Calculations on ordered Ge₀.₅Sn₀.₅Ti₂C₂ [I4̄, #82] with GGA-PBEsol yield a unit cell volume of 301.7 Å³ and a number of atoms in the cell of 20.
With MEAM (force field), we obtain for Mn₃Fe₂Ni₅ [P4/mmm, #123] a volume of the conventional unit cell (10 atoms) of 116.8 Å³.
With LDA, we obtain for NiFe2ZnN [P4/mmm] a volume of the conventional unit cell (Z = 1) of 50.66 Å³ and a volume per atom of 10.13 Å³.
With BEEF-vdW, we obtain for LaLuCu2O6 [R32] a unit cell volume (hexagonal axes) of 347.1 Å³ and a number of formula units Z of 3.
With r²SCAN+U+rVV10, we obtain for Na₂AgMnBr₅ [Cmc2₁, #36] a unit-cell volume (36 atoms) of 945.4 Å³ and a volume per atom of 26.26 Å³.
With GGA-PBEsol, we obtain for Fe₆PtPd [Cm, #8] a volume of the unit cell (48 atoms) of 594.1 Å³ and a volume per atom of 12.38 Å³.
Calculations on octalithium silicate [P6₃cm, #185] with GGA-PBEsol yield a unit cell volume (30 atoms) of 268.0 Å³.
Calculations on AlWO₄ [C2/m, #12] with r²SCAN yield a unit-cell volume (Z = 4) of 237.4 Å³ and a volume per atom of 9.890 Å³.
Calculations on Ta₈Nb₈InSe₆S [Pmm2, #25] with r²SCAN+rVV10 yield a cell volume V (24 atoms) of 443.3 Å³.
With HSE, we obtain for Hf₂MnPd [Fm3̄m, #225] a cell volume V (Z = 4) of 271.3 Å³.
Calculations on GeSiC2 [Amm2] with rev-vdW-DF2 yield a unit-cell volume of 468.2 Å³ and a number of atoms in the cell of 32.
Calculations on Ba2NbO4 [I4/mmm] with r²SCAN yield a cell volume (Z = 2) of 225.4 Å³.